{"compound": "Rb3NaCd2F9 (rubidium sodium cadmium fluoride)", "space_group": "P-3m1", "method": "r²SCAN", "average spin moment per Cd atom including induced moments [Bohr magnetons]": 0.18}
{"compound": "Zr-Mn compound Zr2Mn", "space_group": "C2/m", "method": "r²SCAN", "remark": "With all its spins parallel, the crystal lies 10 meV per spin above this order in r2SCAN, which is far less than in the model. So its spins don't follow the model, and none of these values can be relied on", "average spin moment per Mn atom including induced moments [Bohr magnetons]": 2.79}
{"compound": "BaMn2P2 (barium manganese phosphide)", "space_group": "I4/mmm", "method": "r²SCAN", "average spin moment per Mn atom including induced moments [Bohr magnetons]": 4.3}
{"compound": "monoclinic lanthanum nickel manganite", "method": "r²SCAN", "average spin moment per Ni atom including induced moments [Bohr magnetons]": 1.82, "average spin moment per Mn atom including induced moments [Bohr magnetons]": 3.16}
{"compound": "MnGa2Br6 (manganese gallium bromide)", "space_group": "C2/c", "method": "r2SCAN+U+rVV10", "average spin moment per Mn atom including induced moments [Bohr magnetons]": 5}
{"compound": "CuHg(SeO3)2", "space_group": "P21/c", "method": "r2SCAN+U", "remark": "Some of its fitted couplings may be false, so none of these values can be relied on", "average spin moment per Cu atom including induced moments [Bohr magnetons]": 1}
{"compound": "Ru-Zn compound RuZn3", "space_group": "I4/mmm", "method": "r²SCAN", "average spin moment per Ru atom including induced moments [Bohr magnetons]": 0.76}
{"compound": "double perovskite LiSm2IrO6", "method": "r²SCAN", "average spin moment per Ir atom including induced moments [Bohr magnetons]": 2}
{"compound": "Ba2CuTaO6", "space_group": "Fm-3m", "method": "r²SCAN", "average spin moment per Cu atom including induced moments [Bohr magnetons]": 1.71}
{"compound": "CsCl-type VRu", "method": "r²SCAN", "average spin moment per V atom including induced moments [Bohr magnetons]": 0.80}
{"compound": "RbGdCdSe3 (rubidium gadolinium cadmium selenide)", "space_group": "Cmcm", "method": "r2SCAN+rVV10", "average spin moment per Gd atom including induced moments [Bohr magnetons]": 7}
{"compound": "CsLiVCl6 (cesium lithium vanadium chloride)", "space_group": "P312", "method": "r2SCAN+U+rVV10", "average spin moment per V atom including induced moments [Bohr magnetons]": 1}
{"compound": "Ba3Zr2VO9 (barium zirconium vanadium oxide)", "space_group": "C2/m", "method": "r2SCAN+U", "average spin moment per V atom including induced moments [Bohr magnetons]": 1}
{"compound": "Na2TlCrBr6 (sodium thallium chromium bromide)", "space_group": "R3", "method": "r2SCAN+U+rVV10", "average spin moment per Cr atom including induced moments [Bohr magnetons]": 3}
{"compound": "CuZnSnO4 (copper zinc tin oxide)", "space_group": "Imma", "method": "r2SCAN+U", "average spin moment per Cu atom including induced moments [Bohr magnetons]": 1}
{"compound": "Ta-Co-Pd compound TaCoPd", "space_group": "Cmcm", "method": "r²SCAN", "average spin moment per Co atom including induced moments [Bohr magnetons]": 0.92}
{"compound": "Mg2Cr3TiS8 (magnesium chromium titanium sulfide)", "space_group": "R-3m", "method": "r²SCAN", "average spin moment per Cr atom including induced moments [Bohr magnetons]": 3, "average spin moment per Ti atom including induced moments [Bohr magnetons]": 1}
{"compound": "LiBaVCl6", "space_group": "P312", "method": "r2SCAN+U+rVV10", "average spin moment per V atom including induced moments [Bohr magnetons]": 2}
{"compound": "Sr2YAlCr2O7", "space_group": "Ima2", "method": "r²SCAN", "average spin moment per Cr atom including induced moments [Bohr magnetons]": 3.5}
{"compound": "FeCl2·2H2O", "space_group": "C2/m", "method": "r2SCAN+U+rVV10", "average spin moment per Fe atom including induced moments [Bohr magnetons]": 4}
{"compound": "ScAlIrO6 (scandium aluminum iridium oxide)", "space_group": "P-31c", "method": "r²SCAN", "average spin moment per Ir atom including induced moments [Bohr magnetons]": 2.66}
{"compound": "Ag2P2O7", "space_group": "C2/m", "method": "r²SCAN", "average spin moment per Ag atom including induced moments [Bohr magnetons]": 0.70}
{"compound": "Ag2CoF6", "space_group": "P21/c", "method": "r2SCAN+U", "average spin moment per Ag atom including induced moments [Bohr magnetons]": 0.50, "average spin moment per Co atom including induced moments [Bohr magnetons]": 4}
{"compound": "SrMnF5", "space_group": "C2/c", "method": "r2SCAN+U", "average spin moment per Mn atom including induced moments [Bohr magnetons]": 4}
{"compound": "RbIrF6", "space_group": "R-3m", "method": "r²SCAN", "average spin moment per Ir atom including induced moments [Bohr magnetons]": 2}
{"compound": "Cs4IrO6 (cesium iridium oxide)", "space_group": "R-3c", "method": "r²SCAN", "average spin moment per Ir atom including induced moments [Bohr magnetons]": 0.99}
{"compound": "NaCaVF6", "space_group": "P42nm", "method": "r2SCAN+U", "average spin moment per V atom including induced moments [Bohr magnetons]": 2}
{"compound": "KFe(SeO4)2", "space_group": "C2/m", "method": "r2SCAN+U", "average spin moment per Fe atom including induced moments [Bohr magnetons]": 5}
{"compound": "K4CrCl6", "space_group": "P4/mnc", "method": "r2SCAN+U+rVV10", "average spin moment per Cr atom including induced moments [Bohr magnetons]": 4}
{"compound": "CoPdZn2", "space_group": "P4/mmm", "method": "r²SCAN", "average spin moment per Co atom including induced moments [Bohr magnetons]": 1.53}
{"compound": "FeCoGa2", "space_group": "I4/mmm", "method": "r²SCAN", "average spin moment per Fe atom including induced moments [Bohr magnetons]": 2.13}
{"compound": "Ti4CrPd3", "space_group": "P4/mmm", "method": "r²SCAN", "average spin moment per Cr atom including induced moments [Bohr magnetons]": 2.95}